First-principles data

[DFT-r2SCAN] AgNi6Ir (P4/mmm, #123): cell volume (Z = 1) = 95.29 Å³